monoclinic Cs2RbAuC4N4 (Cc) | HSE06 | cell volume V (Z = 4) 1222 Å³
monoclinic Mg4NiBi (C2/c) | r2SCAN | cell volume V 535.7 Å³ | number of atoms in the cell 24
tetragonal AgIn2PSe2 (I-4m2) | PBEsol | cell volume V (12 atoms) 320.0 Å³ | volume per atom 26.66 Å³
rhombohedral germanium monoselenide (R3m) | vdW-DF-cx | cell volume V (hexagonal axes, Z = 3) 134.0 Å³ | volume per atom 22.33 Å³
LaCoC (P42/mmc) | PBEsol | cell volume V (6 atoms) 100.0 Å³
wurtzite beryllia (P6_3mc) | PET-OMAD-S (machine-learned potential) | cell volume V 27.51 Å³ | number of atoms in the cell 4
CaMgTi2O6 (R3) | SOGGA | cell volume V (hexagonal axes) 328.3 Å³ | number of formula units Z 3
monoclinic thallium gallium diselenide | revPBE+D3 (remark: D3 may have made this false; it relaxed far from the starting structure) | cell volume V (64 atoms) 1808 Å³
La4H9 (P4/mmm) | r²SCAN+rVV10 | cell volume V (Z = 1) 177.6 Å³ | volume per atom 13.66 Å³
monoclinic Al3GaGeAs2Se (Cm) | PBEsol | cell volume V (Z = 2) 371.7 Å³
monoclinic Sr2Zn2In2Al3Ga (C2) | HSE06 | cell volume V 456.1 Å³ | number of atoms in the cell 20
ZnTe (R3m) | PBE+D3(BJ) | cell volume V (hexagonal axes, 6 atoms) 169.1 Å³
Zn2C (Fm-3m) | LDA | cell volume V (Z = 4) 131.3 Å³
monoclinic Hg2As3Br (C2/c) | r²SCAN+rVV10 | cell volume V 610.8 Å³ | number of formula units Z 4 | volume per atom 25.45 Å³
ZnGeO3 (Cm) | rigid-ion Morse (force field) | cell volume V (20 atoms) 215.5 Å³ | volume per atom 10.77 Å³
monoclinic Tl3Mn2VTe6 (C2/m) | r²SCAN+rVV10 | cell volume V (24 atoms) 676.6 Å³